Computed values

[r2SCAN+rVV10] MgCd5Cl12 (space group C2/m): volume of the unit cell (36 atoms) = 873.0 Å³
[PET-MAD-S 1.6 (machine-learned potential)] TiNbRu (space group I4mm): cell volume V (6 atoms) = 95.86 Å³, volume per atom = 15.98 Å³
[r²SCAN] InGa2Al3N6 (space group P31m): cell volume (Z = 1) = 138.1 Å³
[SevenNet-0 (machine-learned potential)] FeAl2B2 (space group P4/mbm): unit cell volume = 95.17 Å³, number of formula units Z = 2